DFT results

K2DyPuO6 (Fm-3m) by r2SCAN shifted to the HSE06 gap -> onset of direct absorption at 10 per μm 3.22 eV, direct absorption at 589 nm 0.00 per μm, efficiency of an ideal solar cell 0.5 μm thick by direct absorption 2.8 %